crystal; space group; method; result
Mg3ZnC4N8; C2; hybrid DFT (HSE06); "unit cell volume (32 atoms) 445.0 Å³; volume per atom 13.91 Å³"
Co4Ni; Immm, orthorhombic; MACE-MPA-0 (machine-learned potential); "unit cell volume 109.4 Å³; number of atoms in the cell 10"
Sm2WC2; P4_2/mnm, tetragonal; DFT (r2SCAN); unit cell volume (Z = 4) 340.0 Å³
YIrPtSi2; P4/nmm, tetragonal; DFT (r2SCAN); unit cell volume (10 atoms) 167.7 Å³